Computed values

| formula | space group | functional | remark | result |
|---|---|---|---|---|
| CSi7 | P3m1 | MEAM (force field) | - | unit-cell volume (8 atoms) 139.8 Å³; volume per atom 17.47 Å³ |
| In3GaTe2S2 | Pm | PET-OMAD-S+D3(BJ) (machine-learned potential) | - | unit-cell volume 219.6 Å³; number of formula units Z 1 |
| D019 MoCo3 | P63/mmc | DFT-LDA | doubtful | unit-cell volume 86.29 Å³; number of atoms in the cell 8; volume per atom 10.79 Å³ |
| Ag₂HgPbS₂Se₂ | Fmm2, No. 42 | GGA-PBEsol | - | unit-cell volume 841.6 Å³; number of atoms in the cell 32 |
| TbNi₄C | P6/mmm, No. 191 | GGA-PBE | - | unit-cell volume (12 atoms) 146.9 Å³; volume per atom 12.24 Å³ |
| GeSi₃ | I4̄2d, No. 122 | HSE06 hybrid DFT | - | unit-cell volume 330.4 Å³; number of formula units Z 4; volume per atom 20.65 Å³ |
| K₄Co₇O₁₆ | P2₁, No. 4 | PET-OMat-S (machine-learned potential) | - | unit-cell volume (Z = 2) 695.1 Å³; volume per atom 12.87 Å³ |
| Na₂SrGeS₄ | R3c, No. 161 | r2SCAN meta-GGA | - | unit-cell volume (hexagonal axes) 3383 Å³; number of atoms in the cell 144; volume per atom 23.49 Å³ |
| KF (potassium fluoride) | Fm3̄m, No. 225 | DFT-LDA | - | unit-cell volume 136.1 Å³; number of formula units Z 4; volume per atom 17.01 Å³ |
| Ta4Ag7PdCu4 | I4mm | GGA-PBEsol | - | unit-cell volume 489.2 Å³; number of atoms in the cell 32 |
| Ba2BiInSe5 | Cmc21 | r2SCAN meta-GGA | - | unit-cell volume 1118 Å³; number of atoms in the cell 36; volume per atom 31.06 Å³ |
| Ag2LaAs2 | P-3m1 | GGA-PBEsol | - | unit-cell volume (Z = 1) 111.8 Å³ |